First-principles data

- Na2Li3AuSb2 [P63/mmc, #194]: r²SCAN unit cell volume 368.2 Å³, number of atoms in the cell 16
- Ra3Ba2Ge3 [I4cm]: r²SCAN unit cell volume 1285 Å³, number of atoms in the cell 32
- BaLuPt [P4/nmm, #129]: r²SCAN unit cell volume 181.0 Å³, number of formula units Z 2, volume per atom 30.16 Å³
- BaO (barium oxide) [P63/mmc, #194]: PBEsol unit cell volume 162.3 Å³, number of atoms in the cell 8, volume per atom 20.29 Å³
- rocksalt barium selenide [Fm-3m, #225]: r²SCAN unit cell volume 293.7 Å³, number of formula units Z 4
- TaNbPd [P4/nmm, #129]: HSE06 unit cell volume (6 atoms) 101.1 Å³
- NiPd5Hg4 [P4/m, #83]: r²SCAN unit cell volume (10 atoms) 166.1 Å³
- Ni6Cu5Al [Immm, #71]: PET-OMat-S (machine-learned potential) unit cell volume 271.4 Å³, number of atoms in the cell 24, volume per atom 11.31 Å³
- CaAl2Ge2 [C2/m, #12]: PBEsol unit cell volume 211.4 Å³, number of formula units Z 2
- WV2 [Fd-3m, #227]: MACE-MPA-0 (machine-learned potential) unit cell volume (24 atoms) 344.5 Å³
- PaO(BO3) [P-1, #2]: r²SCAN+rVV10 unit cell volume (Z = 6) 535.0 Å³
- chalcopyrite copper gallium telluride: r²SCAN+rVV10 unit cell volume 430.4 Å³, number of formula units Z 4
- Ba4Au3Ga [Pmm2]: r²SCAN unit cell volume 273.5 Å³, number of formula units Z 1, volume per atom 34.19 Å³
- La2Ni2Si [Immm, #71]: r²SCAN+rVV10 unit cell volume (10 atoms) 196.3 Å³
- Fe2AuAs [P21/m, #11]: r²SCAN+rVV10 unit cell volume (8 atoms) 118.9 Å³
- PtNiGeSi [Pmn21, #31]: LDA unit cell volume (Z = 2) 110.9 Å³, volume per atom 13.86 Å³
- BaAg2VS4 [I222, #23]: SevenNet-l3i5 (machine-learned potential) unit cell volume (16 atoms) 387.7 Å³, volume per atom 24.23 Å³
- VAu5Ag2 [I4/mmm, #139]: SevenNet-0 (machine-learned potential) unit cell volume (Z = 2) 282.5 Å³
- Cu3Co2O8 [R3m]: r²SCAN unit cell volume (hexagonal axes, Z = 3) 399.0 Å³
- CaBePH [P3m1, #156]: HSE06 unit cell volume 53.92 Å³, number of formula units Z 1
- KLiO [Cmce, #64]: r²SCAN unit cell volume (24 atoms) 348.8 Å³
- Rb4Mg2SnSi [Amm2]: HSE06 unit cell volume 657.6 Å³, number of formula units Z 2
- orthorhombic MgB12C2: r²SCAN unit cell volume 435.0 Å³, number of formula units Z 4
- Sc3RhZn3Ge2 [P-62m, #189]: r²SCAN unit cell volume (9 atoms) 153.7 Å³